Calculated properties

formula  space group  functional  remark  theoretical absorption onset relative to the band gap [eV]  direct absorption onset at α = 10 μm⁻¹ [eV]  direct-transition absorption coefficient α(589 nm) [per μm]  ideal solar cell efficiency for a 0.5 μm thick absorber with direct absorption only [%]
Ga$_2$Te$_2$S  Cc, #9  r2SCAN+rVV10 shifted to the HSE06 gap  -  0.14  2.49  2.5  23.5
FeRaAtO6  P312  r2SCAN+U shifted to the HSE06 gap  -  0.42  3.49  0.29  13.9
La$_3$SmN$_4$ (lanthanum samarium nitride)  P2/c, #13  r2SCAN shifted to the HSE06 gap  4f levels left out  0.06  1.04  19  25.6
Rb$_2$PaS$_3$ (rubidium protactinium sulfide)  C2/m, #12  r2SCAN+rVV10 shifted to the HSE06 gap  -  0.30  4.78  0.00  8.3
IrCuCdH$_6$ (iridium copper cadmium hydride)  C2, #5  r2SCAN shifted to the HSE06 gap  -  1.08  3.21  0.00  2.9
Ca$_4$TiN$_4$ (calcium titanium nitride)  P$\bar{1}$, #2  r2SCAN shifted to the HSE06 gap  -  0.46  3.19  0.00  5.3
Sc2Se3  C2/c  r2SCAN shifted to the HSE06 gap  -  0.65  2.50  1.6  13.4
Hg$_2$P$_3$Cl  C2/c, #15  r2SCAN shifted to the HSE06 gap  -  0.53  2.44  0.00  12.2